Simulation summary

crystal	space group	theory	result
Tl3Cu2O4	C2/c, monoclinic	r²SCAN	Weiss constant θ -29 K
Ti6IrZn	Pm-3, cubic	r²SCAN	Weiss constant θ 203 K
SnV(PO4)2	P2_1/m, monoclinic	r²SCAN+U	Weiss constant θ -12 K
Mn3ICl7	Cm, monoclinic	r²SCAN	Weiss constant θ 44 K; energy width of the spin-wave spectrum 36 meV
Y12Co5Te	Immm	r²SCAN	Weiss constant θ 280 K
CuRuTeO6	C2/c, monoclinic	r²SCAN+U	Weiss constant θ 32 K